Calculated properties

monoclinic SrPbHgO2Cl2 in No. 8
functional: WC
unit-cell volume: 299.0 Å³
number of atoms in the cell: 14
volume per atom: 21.36 Å³

hexagonal LiHgC12 in No. 191
functional: GGA-PBE
remark: doubtful: it relaxed to a cell whose proportions differ from the given one's by over 8%
unit-cell volume (Z = 1): 186.6 Å³
volume per atom: 13.33 Å³

orthorhombic perovskite sodium tantalum oxide in No. 62
functional: r²SCAN
unit-cell volume: 234.0 Å³
number of formula units Z: 4

rhombohedral ZrVC2 in No. 166
functional: GGA-PBEsol
unit-cell volume (hexagonal axes, Z = 3): 127.6 Å³